Computed values

r²SCAN+rVV10 with HSE06 band edges predicts that a P monovacancy in P<sub>2</sub>Sr<sub>2</sub>Zn (space group Ibam) (remark: further charges may be stable) has a zero phonon line (electron capture at charge +2) of 1.14 eV, a relaxation energy (electron capture at charge +2) of 0.44 eV, a mean phonon energy (electron capture at charge +2) of 20 meV, a lower bound on the Huang Rhys factor (electron capture at charge +2) of 22.2, a classical barrier to nonradiative capture (electron capture at charge +2) of 0.28 eV and an emission peak if radiative (electron capture at charge +2) of 0.70 eV.
DFT-r2SCAN predicts that V6AlSb (space group Amm2) has a Curie Weiss temperature of -132 K.